Computed values

Formula; Space group; System; Theory; Remark; Result; experiment
amorphous Ta59Al41 oxide; -; -; r²SCAN; a learned potential made the glass; static dielectric constant ε_0 12.141; -
WEr4N4; I4/m; -; r²SCAN; -; bulk elastic modulus 171 GPa; -
In5Ni2Zr; I4/mmm; biaxial ε_∥ = +1%, (001) plane; PET-MAD-S 1.6 (machine-learned potential); -; "E_strained − E_unstrained 1.612 meV/atom; mean in-plane stress (negative in compression) 1.378 GPa"; -
cubic NaClO3; -; -; PBE+D3; -; bulk elastic modulus 29 GPa; bulk modulus 26 GPa (single crystal, 298 K, from single-crystal elastic constants)
ZrSe2; R-3m; nanosheet, 4-layer-thick film; r²SCAN+D3(BJ); doubtful; electron effective mass m* 0.39 mₑ; -
TlLiS; P4/nmm; temperature: 900, bands: hse06, doping: 19; r²SCAN's bands fitted to HSE06's (with spin-orbit coupling); -; HSE06+SOC band gap of the bands used (negative for band overlap) 1.46 eV; -
LiNbO3-type LiOsO3; R3c; -; r²SCAN; -; formation energy -1.52 eV/atom; -
selenospinel Rh2CuSe4; -; -; PBEsol+DMFT at 600 K with a fixed double counting; -; magnetic-ion character at the poorer band edge in DMFT, set to 0 if gapless or if a wide band determines the gap 0.00 %; -
MnCaSiO4; Pnma; random alloy; r²SCAN+U; -; "alloy formation energy relative to the end members 12.8 meV/atom; regular-solution coefficient of the mixing energy 0.179 eV per shared site; ρ_calc 3.51 g/cm³; relative excess volume V^E/V_Vegard 0.0 %"; -
Ga2Te5; I4/m; -; r²SCAN; -; "a 8.152 Å; lattice parameter c 6.918 Å"; a = 7.913, c = 6.848 Å (tetragonal)
Mg3Sc6O; R-3m; (0001) surface plane, a half-occupied layer of O termination above 3 Sc; r²SCAN; -; surface energy 1.08 J m-2; -
CSe2; P42/mnm; at a pressure of 4 GPa; HSE06+D3; doubtful; harmonic mean of the directional hole effective masses 0.495 mₑ; -
Nb2RhAu2; Immm; -; r²SCAN; -; "plasma energy ħω_p 4.79 eV; √⟨v_F²⟩ 4.95 ×10⁵ m/s; λ × ρ_0 11.3 ×10⁻¹⁶ Ω m²; ħω_p,min 3.24 eV; highest plasma frequency ω_p in any direction 6.17 eV; resistivity scaling figure of merit ρλ for the best axis 6.61 ×10⁻¹⁶ Ω m²"; -
Mo3VS8; P-6m2; -; r²SCAN; -; volume per atom 18.9 Å³ per atom; -
InMn2KCl8; C2/m; -; r²SCAN+U+rVV10; -; electron effective mass m* 0.75 mₑ; -
α-Fe2O3; R-3c; at a pressure of 10 GPa; HSE12s; doubtful: the result may owe much to the strain of another method's geometry; maximum atom-resolved spin moment 1.020 μB; Fe2O3 (α, corundum, R-3c) at ambient pressure: ordered moment 5 μB (for Fe, approximate, neutron diffraction)
SnNi2Zr2; P42/mnm; (100) surface plane, thickness t = 7.0 Å; r²SCAN; -; E_vac − E_F 3.67 eV; -
Cd2BeSTe2; Cm; -; PET-OMAD-S (machine-learned potential); -; bulk elastic modulus 51 GPa; -
In3MnHf4; P4/mmm; -; r²SCAN; -; "5p orbital population per In atom (occupied states) 2.3; In 5p-band center vs. E_F (occupied states) -3.13 eV"; -
TaPdF6; C2/m; nanosheet, 2-layer-thick film; r²SCAN+D3(BJ); -; cleavage energy 0.31 J m-2; -
Ag2LaSrGe2; P-3m1; -; r²SCAN; -; "unscreened intraband plasma energy 2.97 eV; lowest of the three principal unscreened plasma energies 1.31 eV; energy of the lowest-lying plasmon 11.91 eV; opaque-surface solar absorptance α_sol 49 %; light transmittance τ_v of a 10 nm layer 37 %; width of the hyperbolic region 0.00 eV"; -
TaS4; C2/c; (11-1) surface plane, 3 S termination above S, from the bulk band edges; r²SCAN+rVV10; -; E_vac − E_VBM 4.53 eV; -
Ga12PtTb4; Im-3m; -; r²SCAN; -; DOS(E_F) 0.19 per eV per atom; -
Cu3Co4Ti4Mg3Sb7; R3; -; r²SCAN; -; formation energy -0.43 eV/atom; -
BeCN2; I-4m2; native Be interstitial; HSE06; -; "(+2/0) charge transition level above the VBM 1.55 eV; (+2/0) charge transition level below the CBM 3.46 eV"; -
Mg2SrS3; P-3m1; Mg vacancy, under the most favorable growth conditions for the defect; r²SCAN with HSE06 band edges; further charges may be stable; defect formation energy at the valence band maximum (q = -2) 4.05 eV; -
InSb2Se; P21/m; -; r²SCAN+rVV10; -; "R(450 nm) 58 %; R(550 nm) 54 %; R(633 nm) 53 %; R(650 nm) 53 %"; -
Pd3Pt3Mo; P63/m; (0001) surface plane, thickness t = 6.7 Å; r²SCAN; -; E_vac − E_F 5.22 eV; -
TiGaSbO6; P42nm; electrons in the conduction band; HSE06 + spin-orbit coupling; -; "Seebeck coefficient α for a doping density of 1e+18/cm³ at 900 K -674 uV/K; Seebeck coefficient α for a doping density of 1e+19/cm³ at 900 K -477 uV/K; Seebeck coefficient α for a doping density of 1e+20/cm³ at 900 K -284 uV/K; Seebeck coefficient α for a doping density of 1e+21/cm³ at 900 K -127 uV/K"; -
MnZnSr2O2S2; P3m1; evaluated at temperature T = 300 K; r²SCAN; -; "lattice thermal conductivity κ_L 5.3 W m-1 K-1; isotopically pure lattice thermal conductivity 5.3 W m-1 K-1; κ_lat (grain size 100 nm) 3.5 W m-1 K-1; lattice component of thermal diffusivity 2.8 mm²/s; volumetric heat capacity at constant volume 1.88 MJ/(m³ K); heat-capacity-weighted anharmonic linewidth-to-frequency ratio in percent 1.9"; -
ZnMgPbF6; P-31c; -; HSE06; -; "theoretical direct gap E_g^dir 6.45 eV; theoretical energy gap including spin-orbit interaction 5.72 eV; theoretical smallest direct gap including spin–orbit coupling (SOC) 5.94 eV"; -
IrScLaO6; P-31c; -; r²SCAN + spin-orbit coupling; -; "magnetic anisotropy constant K 2.30 MJ/m³; anisotropy energy E_ani 1.8 meV per magnetic atom"; -